DFT results

According to DFT (LDA), PrSn3 in Pm-3m (remark: 4f moments left out) has a total spin moment of 0.00 μB per formula unit. At the DFT (r2SCAN) level, NpO6SrZr in P-31c shows a magnetic moment of 1.00 μB per formula unit. At the TPSS level, FePt2V in P4/mmm (remark: doubtful: the run may have ended in a false, metastable or unconverged electronic or spin state; other calculations of this phase find no net moment) shows a total spin moment of 0.77 μB/formula unit. At the r²SCAN+rVV10 level, Ba2GdInS5 in Cmc2_1 shows a net moment of 0.00 μB/formula unit. At the DFT (PBE) level, tetragonal perovskite SRO in I4/mcm shows a total magnetic moment of 1.76 μB/formula unit. At the r²SCAN+U level, LiBa2Ti5O13 in Cm (remark: the magnetic order is undecided) shows a magnetic moment per formula unit of 1.00 μB. According to r²SCAN+rVV10, Ba4O3(OH)2 in P-3m1 has a total spin moment per formula unit of 0.00 μB. According to DFT (r2SCAN), Mn2Pd3 in Cmcm has a net moment of 0.00 μB per formula unit. According to r²SCAN+D4, Bi2Se5Te in P2_1/m has a net moment of 0.00 μB/formula unit. According to r²SCAN+rVV10, half-Heusler IrSnTi has a net moment of 0.95 μB per formula unit. According to DFT (r2SCAN), La3Al5O12 in Ia-3d has a total spin moment per formula unit of 0.00 μB. At the rMS-RPBEl level, AgBaMnNaO8V2 in P3m1 (remark: another spin order may be lower) shows a magnetic moment of 5.00 μB/formula unit.